Calculated properties

| compound | space group | functional | maximum atomic magnetic moment μ_max [Bohr magnetons] | μ0M [T] |
|---|---|---|---|---|
| V3CrSe3S | P1 | r2SCAN | 3.40 | 0.00 |